1. PdMnBO4 [Pnma, No. 62]: PBE+U unit-cell volume 382.8 Å³, number of formula units Z 4
2. germanium dioxide [C2/c, No. 15]: DFT (PBE) unit cell volume 397.2 Å³, number of formula units Z 8, volume per atom 16.55 Å³
3. Mn2FeAlC [P4/mmm, No. 123]: DFT (r2SCAN) volume of the unit cell (Z = 1) 59.70 Å³, volume per atom 11.94 Å³
4. Au4InSnSb2 [I4/mmm, No. 139]: MACE-MPA-0 (machine-learned potential) unit cell volume 383.5 Å³, number of formula units Z 2
5. Au2Pb3 [P63/mmc, No. 194]: DFT (PBEsol) unit cell volume (10 atoms) 263.3 Å³
6. Co5PtAl8 [P2/m, No. 10]: DFT (r2SCAN) unit cell volume 182.8 Å³, number of atoms in the cell 14
7. zirconium germanate [P-4m2, No. 115]: PET-OMat-S (machine-learned potential) unit-cell volume 66.24 Å³, number of atoms in the cell 6
8. SrBF5 [Pmn21, No. 31]: DFT (r2SCAN) volume of the conventional unit cell 165.4 Å³, number of atoms in the cell 14, volume per atom 11.81 Å³
9. V14PdIr [Pm-3m, No. 221]: DFT (PBEsol) cell volume V (16 atoms) 208.2 Å³, volume per atom 13.01 Å³
10. V2CuCS2 [P3m1]: DFT (PBEsol) conventional cell volume (Z = 1) 73.99 Å³
11. CoGa2Al6 [P-62m]: SCAN unit-cell volume (9 atoms) 138.6 Å³
12. Ti6SnBi [Amm2, No. 38]: DFT (r2SCAN) conventional cell volume 293.6 Å³, number of atoms in the cell 16
13. Na2Co5O10 [P-1, No. 2]: r2SCAN+U+rVV10 cell volume (Z = 1) 186.3 Å³
14. Ga2AlP3 [I-4m2, No. 119]: DFT (PBE) conventional cell volume (Z = 2) 250.3 Å³
15. manganese selenide [Fm-3m, No. 225]: DFT (PBE) (remark: not the ground state) unit cell volume (Z = 4) 154.6 Å³
16. Pd3SiTe5 [P31m, No. 157]: DFT (r2SCAN) cell volume V 221.3 Å³, number of atoms in the cell 9
17. SnSi3O8 [C2, No. 5]: rigid-ion Morse (force field) cell volume 354.6 Å³, number of formula units Z 2
18. wurtzite CdTe [P63mc]: DFT (PBEsol) conventional cell volume (Z = 2) 136.9 Å³
19. Ti3NbAu2C2 [P3m1, No. 156]: DFT (r2SCAN) volume of the unit cell (Z = 1) 113.0 Å³, volume per atom 14.12 Å³
20. SrCaPtZn [F-43m, No. 216]: BLYP unit cell volume (16 atoms) 414.1 Å³
21. TlAgI2 [I4/mcm, No. 140]: hybrid DFT (HSE06) unit cell volume (Z = 4) 562.4 Å³
22. VMoO3 [R3c, No. 161]: r2SCAN+U unit-cell volume (hexagonal axes) 331.8 Å³, number of atoms in the cell 30
23. K3LiBe2F8 [P-3m1, No. 164]: DFT (r2SCAN) unit cell volume 178.8 Å³, number of formula units Z 1, volume per atom 12.77 Å³
24. Zr5In2Sn [I4/mmm, No. 139]: DFT (r2SCAN) volume of the conventional unit cell 354.8 Å³, number of formula units Z 2
25. Zr2TiSe4 [C2/m]: DFT (r2SCAN) volume of the unit cell (14 atoms) 308.6 Å³
26. YAuSi [Cmc21, No. 36]: PET-OMAD-S (machine-learned potential) cell volume V (12 atoms) 241.0 Å³
27. SrLaAl6 [Amm2]: DFT (r2SCAN) unit cell volume 372.0 Å³, number of formula units Z 2, volume per atom 23.25 Å³
28. Mg2PdP [Fm-3m]: DFT (r2SCAN) cell volume V 261.8 Å³, number of atoms in the cell 16, volume per atom 16.36 Å³
29. Cd3In2Se6 [R3, No. 146]: r2SCAN+rVV10 volume of the conventional unit cell (hexagonal axes) 950.4 Å³, number of formula units Z 3, volume per atom 28.80 Å³
30. Li2CdNpF8 [I-4, No. 82]: r2SCAN+U unit-cell volume 293.3 Å³, number of formula units Z 2
31. Ti7Mn8Ga [Pm-3m]: DFT (r2SCAN) unit cell volume (16 atoms) 224.2 Å³, volume per atom 14.01 Å³
32. ε-dititanium nitride: PET-OMat-S (machine-learned potential) volume of the conventional unit cell (Z = 2) 74.70 Å³, volume per atom 12.45 Å³